First-principles data

When ScNiGe2 in Immm, No. 71 is calculated with r2SCAN meta-GGA, the formation energy is -0.6 eV/atom.
We ran r2SCAN meta-GGA on Y2Co2RhGe in C2/m, No. 12 and found that its formation energy is -0.5 eV/atom.
We ran r2SCAN meta-GGA on Er2Ti3Si4 in P4_12_12, No. 92 and found that its formation energy is -0.9 eV/atom.
We ran HSE06+D3 on Na2Cd2S3 in R-3m, No. 166 and found that its formation energy is -0.9 eV/atom.